Computed values

Task: estimate the r²SCAN+rVV10 with HSE06 band edges result for a vacancy on the Sb sublattice in monoclinic BiSb7Te12 (C2/m, no. 12) (site 8j at 0.15 0.38 0.19, in the growth that favours it most).
Answer: ΔE_f(q = +1) with the Fermi energy at the VBM 1.11 eV, ΔE_f(q = 0) with the Fermi energy at the VBM 0.65 eV, ΔE_f(q = -1) with the Fermi energy at the VBM 0.65 eV, ΔE_f(q = -2) with the Fermi energy at the VBM 0.65 eV and ΔE_f(q = -3) with the Fermi energy at the VBM 0.66 eV

Q: What does DFT-r2SCAN give for Ni7Al (Fm-3m)?
A: The m(Al) is -0.04 Bohr magnetons.

Task: estimate the r²SCAN + spin-orbit coupling result for n-type conduction in monoclinic TiGeTe6 (C2/m, no. 12) (remark: The undoped crystal's own electrons and holes change the coefficient by 10 μV/K or more up to 10¹⁹ per cm³ at 600 K and up to 10²⁰ at 900 K, and the second set's often at heavier doping and lower temperature too. Those values hang on the gap, and on giving electrons and holes the same relaxation time. r2SCAN usually makes a gap too narrow. HSE06 gives these bands a gap of 0.48 eV).
Answer: thermopower at 600 K for a doping level of 1e+18 cm⁻³ -94 uV/K, thermopower at 600 K for a doping level of 1e+19 cm⁻³ -308 uV/K, thermopower at 600 K for a doping level of 1e+20 cm⁻³ -213 uV/K and thermopower at 600 K for a doping level of 1e+21 cm⁻³ -52 uV/K

Q: What does r²SCAN with HSE06 band edges give for substitutional Te on the Bi site in half-Heusler BiNiSc (F-43m, no. 216) (in the growth that favours it most)?
A: The ΔE_f(q = +1) with the Fermi energy at the VBM is 0.21 eV and the ΔE_f(q = 0) with the Fermi energy at the VBM is 0.45 eV.

Q: What does DFT-r2SCAN give for cubic GaIn2NaF6 (Fm-3m, no. 225)?
A: The convex hull distance ΔE_hull is 35 meV per atom, the energy of cohesion is 3.90 eV per atom and the calculated density is 4.90 g cm⁻³.

Q: What does r²SCAN+rVV10 give for Cu(111) covered by Ti2N(110), fit 2?
A: The work of separation W_sep is 3.40 J m⁻², the shortest distance across the interface is 2.43 Å and the junction contact potential is -1.24 eV.

Q: What does r²SCAN with HSE06 band edges give for substitutional La on the Ca site in trigonal Cu2CaS2 (P-3m1, no. 164) (in the growth that favours it most) (remark: further charges may be stable)?
A: The formation energy with the Fermi level at midgap is 1.08 eV.

Task: estimate the r²SCAN, of the electrons alone, at long wavelengths result for monoclinic Pb7Sb2F20 (C2/m, no. 12).
Answer: linear birefringence 0.036 and real part of the refractive index 1.769

Q: What does DD-RSH-CAM give for substitutional In on the Cd site in černýite (copper cadmium tin sulfide)?
A: The E(0/+1) - E_VBM is 1.66 eV and the E_CBM - E(0/+1) is 0.01 eV.

Task: estimate the r²SCAN with HSE06 band edges result for substitutional Mg on the In site in monoclinic ordered In0.25Al0.75N (Cm, no. 8) (remark: further charges may be stable).
Answer: E(-1/0) - E_VBM 0.66 eV and E_CBM - E(-1/0) 2.84 eV

Task: estimate the DFT-r2SCAN result for monoclinic Pd2LaSr (P21/m, no. 11).
Answer: elastic stiffness constant C11 72.9 GPa, elastic stiffness constant C12 47.4 GPa, elastic stiffness constant C13 33.9 GPa, elastic stiffness constant C22 70.7 GPa, elastic stiffness constant C23 46.0 GPa and elastic stiffness constant C33 75.6 GPa

Q: What does DFT-r2SCAN give for tetragonal CoZnON (P4/nmm, no. 129)?
A: The Néel point is 376 K, the mean-field critical temperature is 1010 K, the Θ_CW is -1430 K, the spin-wave bandwidth is 153 meV and the maximum magnon velocity is 50 km s⁻¹.